Q: What does PBE0@PBE give for CaAl2Si2-type BaMg$_{2}$As$_{2}$?
A: The calculated min. direct gap is 2.896 eV.

Q: What does PBE+D3(BJ) give for a sheet of HfTaS₂Se₂ (space group #6) (layer count 2)?
A: The cleaving energy is 0.53 J/m².